Simulation summary

Ca3Ba3As4P2 in P-62m, no. 189, T = 300 K
functional: r2SCAN+rVV10
a-axis κ_ph within one 100 nm crystallite: 1.1 W m-1 K-1
intragrain lattice thermal conductivity along b for a grain size of 100 nm: 1.1 W m-1 K-1
c-axis lattice thermal conductivity of a single 100 nm grain: 1.0 W m-1 K-1

Y2PdGe3 (yttrium palladium germanide) in P6/mmm, no. 191
functional: r2SCAN
free-carrier plasma frequency: 3.28 eV
root mean square (RMS) electron velocity on the Fermi surface: 5.10 ×10⁵ m/s
ρ_0λ product: 24.5 ×10⁻¹⁶ Ω m²
lowest plasma frequency ω_p: 3.28 eV
largest principal value of ω_p: 3.29 eV
ρλ along the most favorable axis: 23.8 ×10⁻¹⁶ Ω m²

BaGa2As2 (barium gallium arsenide) in P21/c, no. 14
functional: r2SCAN+rVV10
theoretical density: 5.56 g cm⁻³
formation energy ΔE_cp relative to the most competing phases: -31 meV atom⁻¹
cohesive energy: 3.69 eV atom⁻¹
experimental value: BaGa2As2 (phase not stated): density = 5.53 g/cm³ (200 K, calculated from X-ray cell)

Zr2NbCu in P4/mmm
functional: r2SCAN
free-carrier plasma frequency: 5.07 eV
root mean square (RMS) electron velocity on the Fermi surface: 4.30 ×10⁵ m/s
ρ_0λ product: 8.64 ×10⁻¹⁶ Ω m²
lowest plasma frequency ω_p: 4.44 eV
largest principal value of ω_p: 5.36 eV
ρλ along the most favorable axis: 7.59 ×10⁻¹⁶ Ω m²

Y2ZnNi3 intermetallic in R-3m, no. 166
functional: PET-OMat-S (machine-learned potential)
frequency of the lowest Γ-point optical mode (negative values denote imaginary frequencies): 84.02 1/cm

Sc14ZrNb intermetallic in Amm2, no. 38
functional: r2SCAN
⟨q_Bader⟩(Sc): 0.47 e
⟨q_Bader⟩(Zr): -2.32 e
⟨q_Bader⟩(Nb): -3.50 e

Ba2SrWO6 (barium strontium tungsten oxide) in C2/m, no. 12, valence-band holes
functional: r2SCAN+SOC
thermopower S with 1e+18 carriers/cm³ at 600 K: 792 μV K⁻¹
thermopower S with 1e+19 carriers/cm³ at 600 K: 594 μV K⁻¹
thermopower S with 1e+20 carriers/cm³ at 600 K: 397 μV K⁻¹
thermopower S with 1e+21 carriers/cm³ at 600 K: 208 μV K⁻¹

Cu2Zr2O5 (copper zirconium oxide) in P-1, no. 2
functional: r2SCAN
formation energy: -2.60 eV atom⁻¹

Y2RhIrAl4 intermetallic in Amm2, no. 38
functional: r2SCAN
NN Ir–Al separation: 2.54 Å
NN Rh–Al separation: 2.54 Å
NN Y–Rh separation: 2.82 Å
NN Y–Ir separation: 2.86 Å

beta-V2O5, substitutional nitrogen impurity at the oxygen site (N(O)), 2e site (0.44, 0.25, 0.32)
functional: r2SCAN+rVV10 with HSE06 band edges
remark: further charges may be stable
zero-phonon line (ZPL) for hole capture at q = -1: 1.47 eV
lattice relaxation energy for hole capture by the -1 charge state: 0.65 eV
average vibrational quantum for hole capture by a center of charge -1: 68 meV
lower limit on the Huang–Rhys factor for hole capture by a center of charge -1: 9.6
classical hole capture barrier (q = -1): 0.26 eV
emission peak energy for radiative hole capture in charge state -1: 0.82 eV

RbPbCl3 (rubidium lead chloride) in R-3, no. 148
functional: SevenNet-0+D3(BJ) (machine-learned potential)
average volume per atom: 34.6 Å³ per atom

CsLi2S3H3 in P21/m, no. 11
functional: r2SCAN shifted to the HSE06 gap
long-wavelength index of refraction: 1.78
high-frequency dielectric constant: 3.16
n(589 nm): 1.82
static electronic birefringence: 0.060
birefringence Δn at 589 nm: 0.066
Abbe number: 29

C18H16BrN in P-1, no. 2
functional: HSE06
theoretical E_gap: 3.93 eV

BiScTe3 in R3m, sheet, 1 layer
functional: PET-OMat-S+D3(BJ) (machine-learned potential)
cleavage energy: 0.53 J m⁻²

a-Si0.5B0.45Al0.05O1.75
functional: r2SCAN+rVV10
remark: a learned potential made the glass; the cells have voids
optical relative permittivity ε_opt: 2.17
static dielectric constant: 3.79

Ca2CrTaO6 in C2/m
functional: HSE06
max. abs. magnetic moment per Cr atom (within atomic spheres): 2.42 μ_B